Computed values

| Formula | Symmetry | Functional | Remark | M_tot per f.u. [Bohr magnetons] |
|---|---|---|---|---|
| cubic Cl3PbRb | - | r2SCAN | - | 0.00 |
| orthorhombic cesium chromium niobium oxide CsCrNb2O7 | Pmc21, orthorhombic | PBE+U | another spin order may be lower | 3.00 |
| HgMoN2 | P63mc | r2SCANh | - | 0.00 |
| tetragonal cobalt zinc nitride Co2Zn2N | P4/mmm, tetragonal | r2SCAN | - | 0.00 |
| cubic potassium magnesium antimonide KMgSb | F-43m, cubic | r2SCAN | - | 0.00 |
| Zr5Ir8Pt2Cu5 | P4/m | r2SCAN | - | 0.00 |
| MnCoSi | I4mm | PBEsol+SOC | another spin order may be lower | 2.21 |
| tetragonal lithium hafnium cobalt phosphide Li2HfCoP2 | P-4m2, tetragonal | SCAN | another spin order may be lower | 1.02 |